Calculated properties

Q: What does HSE06 hybrid DFT give for VFeO₃ (R3c, No. 161) (remark: doubtful)?
A: The calculated bandgap is 1.55 eV.

Q: What does r2SCAN+rVV10 give for Mg2VN3 (Cmc21)?
A: The formation energy is -1.20 eV per atom.